First-principles data

Compound, Space group, System, Functional, Remark, Result
Sc3GeSe2, Immm, -3% uniaxial strain along [100], MACE-MPA-0 (machine-learned potential), without LO-TO splitting, maximum zone-center phonon frequency (no LO-TO splitting) 230 cm^-1
Tl3Sc3HfS8, R-3m, -, r²SCAN, -, electron band mass 0.73 mₑ
PbNiHf, F-43m, -, GGA-PBEsol, -, "lowest Γ-point phonon frequency excluding acoustic modes (imaginary reported as negative) 142.7 cm^-1; directionally averaged lattice thermal conductivity κL at 300 K 15.66 W m⁻¹ K⁻¹; κl,avg (300 K, no isotope scattering) 15.79 W m⁻¹ K⁻¹"
W5B21, P63/m, -, MS2, -, bulk modulus 299 GPa